Computed values

PBEsol+D3(BJ) run on MgO in Fm-3m finished: unit-cell volume = 74.16 Å³, number of atoms in the cell = 8, volume per atom = 9.270 Å³
SevenNet-l3i5 (machine-learned potential) run on Ba2 Li2 S5 Th1 in C2/m finished: unit-cell volume = 512.7 Å³, number of formula units Z = 2
HSE run on RbNaTiO3 in C2/c finished: unit-cell volume (Z = 4) = 359.5 Å³
r²SCAN run on Cu1 In1 Se2 in P-4m2 finished: unit-cell volume (4 atoms) = 98.29 Å³, volume per atom = 24.57 Å³